Q: What does HSE06 + spin-orbit coupling give for ordered CdTe₀.₅Se₀.₅ (P3m1, no. 156)?
A: The thermoelectric power of the undoped crystal at 600 K with density-of-states scattering is -663 μV K⁻¹ and the thermoelectric power of the undoped crystal at 900 K with density-of-states scattering is -453 μV K⁻¹.

Task: estimate the rev-vdW-DF2 result for a sheet of Nb7S12 (C2/m) (2 layers).
Answer: energy of cleavage 0.4 J m-2